crystal, space group, theory, result
Th₂Ge₂NbN₇, P-42₁m, HSE06, unit cell volume 343.7 Å³; number of formula units Z 2
FrCdAs, P-6m2, HSE06, unit cell volume 109.7 Å³; number of atoms in the cell 3
Zr₂ZnIn, P4/mmm, r²SCAN+D3(BJ), unit-cell volume (Z = 1) 78.93 Å³; volume per atom 19.73 Å³
TiNb₂RuN₂, Imm2, r²SCAN+SOC, volume of the conventional unit cell 148.7 Å³; number of formula units Z 2
(SF3)(BF4), I23, r²SCAN+rVV10, volume of the conventional unit cell 1790 Å³; number of atoms in the cell 72
TiHf₂Ga, P4/mmm, GGA-PBEsol, unit-cell volume (4 atoms) 72.28 Å³
L12 Mg₃In, Pm-3m, r²SCAN, cell volume 88.92 Å³; number of atoms in the cell 4
Th₂ZnSb₂N₂, P-4m2, r²SCAN, volume of the conventional unit cell 164.1 Å³; number of atoms in the cell 7
CsCdH3, Pm-3m, r²SCAN, unit cell volume (Z = 1) 79.62 Å³
magnesium indium selenide, I-4, r²SCAN+rVV10, unit cell volume 394.0 Å³; number of atoms in the cell 14
Mg₂In₄GaSn, P4/mmm, GGA-PBE, conventional cell volume (Z = 1) 196.4 Å³
Li₂Ba₃HfSi₃, Pmmn, r²SCAN+rVV10, cell volume 498.4 Å³; number of atoms in the cell 18; volume per atom 27.69 Å³
YScInN3, Imm2, BLYP, cell volume V 163.3 Å³; number of atoms in the cell 12; volume per atom 13.61 Å³
TlPbY₁₅Ni₁₅O₅₆, C2, r²SCAN+U, volume of the conventional unit cell 1922 Å³; number of formula units Z 2
YLi₄Ag, F-43m, PET-OMat-S (machine-learned potential), unit cell volume (24 atoms) 447.6 Å³
Sr2NbN3, C2/c, HSE06, unit cell volume (48 atoms) 846.5 Å³
TeSO₆, C2/m, r²SCAN+D4, unit cell volume 406.7 Å³; number of atoms in the cell 32
HfZr₂O₆, C2, PET-OMAD-S (machine-learned potential), unit cell volume (Z = 2) 444.7 Å³
LiNb3O8, Cm, SCAN+rVV10, unit cell volume 315.7 Å³; number of formula units Z 2
Ir₂Ni₄Ga₂C, P4/mmm, GGA-PBEsol, unit-cell volume (9 atoms) 105.3 Å³; volume per atom 11.70 Å³
CoPSe, P213, GGA-PBEsol, volume of the unit cell 168.3 Å³; number of atoms in the cell 12
Ni₅TlAs, P4/mmm, PET-OMat-S (machine-learned potential), conventional cell volume (7 atoms) 94.23 Å³; volume per atom 13.46 Å³
ZnSn₅, Cmmm, AM05, unit cell volume (12 atoms) 294.5 Å³
CaNi2Si2, I4/mmm, r²SCAN, unit cell volume 151.4 Å³; number of atoms in the cell 10
ordered In₀.₄Al₀.₆As₀.₈Sb₀.₂, R3m, MACE-MPA-0 (machine-learned potential), volume of the conventional unit cell (hexagonal axes) 805.8 Å³; number of atoms in the cell 30
Hg2SeTe, P3m1, r²SCAN, unit-cell volume 390.2 Å³; number of formula units Z 3
TaLiS2, P63/mmc, GGA-PBE, cell volume V 150.6 Å³; number of atoms in the cell 8
NaMnCl3, R-3, r²SCAN+U, cell volume V (hexagonal axes) 702.0 Å³; number of atoms in the cell 30
CoRhAg₁₄, Cmmm, PET-OMat-S (machine-learned potential), unit cell volume 549.3 Å³; number of atoms in the cell 32
BaCu₂Se₂, I4/mmm, GGA-PBE, volume of the unit cell (10 atoms) 218.4 Å³; volume per atom 21.84 Å³
MgCd₃O₄, Cmmm, r²SCAN, unit cell volume 195.2 Å³; number of formula units Z 2
RbKMgCl₄, I4mm, OFR2, cell volume V (Z = 2) 377.5 Å³; volume per atom 26.96 Å³